formula  space group  theory  result
In₄Al₃As₄Sb₃  R3m  PET-OMAD-S (machine-learned potential)  cell volume V (hexagonal axes) 1197 Å³; number of formula units Z 3
Pb4SnSe2Te3  R3m  HSEsol+SOC  cell volume V (hexagonal axes) 915.5 Å³; number of atoms in the cell 30; volume per atom 30.52 Å³
Zn2Pb3S3Se2  R-3m  HSE06  cell volume V (hexagonal axes) 696.6 Å³; number of atoms in the cell 30
SrLa7  Immm  r²SCAN  cell volume V 631.9 Å³; number of atoms in the cell 16
Zn₂Cd₃SSe₄  Imm2  PET-MAD-S 1.6+D3(BJ) (machine-learned potential)  cell volume V 502.4 Å³; number of atoms in the cell 20
Rb2PtP2  Cmcm  r2SCAN+rVV10  cell volume V 526.6 Å³; number of atoms in the cell 20; volume per atom 26.33 Å³
barium palladium arsenide (BaPd₂As₂)  P2₁/m  r²SCAN  cell volume V 211.8 Å³; number of formula units Z 2; volume per atom 21.18 Å³
molybdenum tungsten selenide (MoW₂Se₉)  Cmmm  r²SCAN  cell volume V (Z = 2) 773.6 Å³; volume per atom 32.23 Å³
vanadium phosphide (VP₄)  C2/c  HSEsol  cell volume V 323.8 Å³; number of formula units Z 4; volume per atom 16.19 Å³
Na  Im3̄m  r2SCAN+D4  cell volume V 75.16 Å³; number of atoms in the cell 2
YAsS₂  Cm  PET-MAD-S 1.6+D3(BJ) (machine-learned potential)  cell volume V (16 atoms) 427.3 Å³; volume per atom 26.71 Å³
Cs₂Zr(BO₃)₂  R3̄m  r²SCAN  cell volume V (hexagonal axes) 526.7 Å³; number of atoms in the cell 33; volume per atom 15.96 Å³
MgAgCu intermetallic  P4/nmm  r²SCAN  cell volume V (6 atoms) 94.81 Å³; volume per atom 15.80 Å³
lithium silver plutonium chloride (Li₂AgPuCl₆)  R3  r2SCAN+U  cell volume V (hexagonal axes, Z = 3) 699.3 Å³
strontium tin phosphide (SrSnP)  P4/nmm  TM  cell volume V 167.2 Å³; number of formula units Z 2
H-phase Ti₂AlN  -  LAK  cell volume V (8 atoms) 106.3 Å³; volume per atom 13.29 Å³
indium chromium bromide (InCrBr₇)  P1̄  r2SCAN+U+rVV10  cell volume V (72 atoms) 2123 Å³
Ca₂AuO₂Br  R3̄m  MACE-MPA-0 (machine-learned potential)  cell volume V (hexagonal axes, Z = 3) 367.8 Å³
tin platinum selenide (Sn₃Pt₂Se₁₀)  P3̄m1  r2SCAN+D3(BJ)  cell volume V (Z = 1) 360.3 Å³
1T-PtS2  P-3m1  rev-vdW-DF2  cell volume V 54.40 Å³; number of formula units Z 1
SrBe3O4  P-62c  HSEsol  cell volume V 158.9 Å³; number of formula units Z 2
cobalt silicide (CoSi)  Immm  PBEsol  cell volume V (Z = 4) 91.11 Å³; volume per atom 11.39 Å³
cubic perovskite SnHfO₃  -  PBE  cell volume V (5 atoms) 71.72 Å³; volume per atom 14.34 Å³
Ru8Cu  I4/mmm  HSE06  cell volume V (Z = 2) 237.2 Å³